Calculations on SrIr6SiAs3 [P-6m2] with DFT (r2SCAN) yield a lateral contraction ratio ν of 0.37, a density of 14.3 g/cm³ and a bulk modulus under hydrostatic loading of 220 GPa.